{"compound": "ScRhZnGa", "space_group": "F-43m, cubic", "method": "r2SCAN", "remark": "metallic, and in good metals electrons carry most of the heat", "Pugh's ductility index (B/G)": 3.72, "longitudinal speed of sound [km s⁻¹]": 4.93, "transverse sound velocity [km s⁻¹]": 2.19, "average sound velocity [km s⁻¹]": 2.47, "T_Debye [K]": 298, "κ_min [W/(m·K)]": 0.85}
{"compound": "Ba7Ir12B12", "space_group": "R-3m, rhombohedral", "method": "r2SCAN", "remark": "metallic, and in good metals electrons carry most of the heat", "Pugh's ductility index (B/G)": 2.51, "longitudinal speed of sound [km s⁻¹]": 4.23, "transverse sound velocity [km s⁻¹]": 2.16, "average sound velocity [km s⁻¹]": 2.42, "T_Debye [K]": 273, "κ_min [W/(m·K)]": 0.68}
{"compound": "Ca3W2N6", "space_group": "I4/mmm, tetragonal", "method": "r2SCAN", "remark": "metallic, and in good metals electrons carry most of the heat", "Pugh's ductility index (B/G)": 2.37, "longitudinal speed of sound [km s⁻¹]": 6.10, "transverse sound velocity [km s⁻¹]": 3.17, "average sound velocity [km s⁻¹]": 3.55, "T_Debye [K]": 444, "κ_min [W/(m·K)]": 1.2}
{"compound": "AgScO2", "space_group": "P63/mmc, hexagonal", "method": "r2SCAN", "Pugh's ductility index (B/G)": 3.46, "longitudinal speed of sound [km s⁻¹]": 5.83, "transverse sound velocity [km s⁻¹]": 2.66, "average sound velocity [km s⁻¹]": 3.00, "T_Debye [K]": 373, "κ_min [W/(m·K)]": 1.1}
{"compound": "Zr2Ag3Al2", "space_group": "Cmmm, orthorhombic", "method": "r2SCAN", "remark": "metallic, and in good metals electrons carry most of the heat", "Pugh's ductility index (B/G)": 2.48, "longitudinal speed of sound [km s⁻¹]": 4.70, "transverse sound velocity [km s⁻¹]": 2.41, "average sound velocity [km s⁻¹]": 2.70, "T_Debye [K]": 304, "κ_min [W/(m·K)]": 0.76}
{"compound": "MgNiIrIn", "space_group": "F-43m", "method": "r2SCAN", "remark": "metallic, and in good metals electrons carry most of the heat", "Pugh's ductility index (B/G)": 2.92, "longitudinal speed of sound [km s⁻¹]": 4.44, "transverse sound velocity [km s⁻¹]": 2.15, "average sound velocity [km s⁻¹]": 2.42, "T_Debye [K]": 290, "κ_min [W/(m·K)]": 0.79}
{"compound": "FeCoGa2", "space_group": "I4/mmm, tetragonal", "method": "r2SCAN", "remark": "metallic, and in good metals electrons carry most of the heat", "Pugh's ductility index (B/G)": 2.07, "longitudinal speed of sound [km s⁻¹]": 5.43, "transverse sound velocity [km s⁻¹]": 2.95, "average sound velocity [km s⁻¹]": 3.29, "T_Debye [K]": 426, "κ_min [W/(m·K)]": 1.2}
{"compound": "Ca2MgSi2O7 (dicalcium magnesium disilicate)", "space_group": "P21/c, monoclinic", "method": "r2SCAN", "Pugh's ductility index (B/G)": 1.51, "longitudinal speed of sound [km s⁻¹]": 6.40, "transverse sound velocity [km s⁻¹]": 3.80, "average sound velocity [km s⁻¹]": 4.21, "T_Debye [K]": 543, "κ_min [W/(m·K)]": 1.5}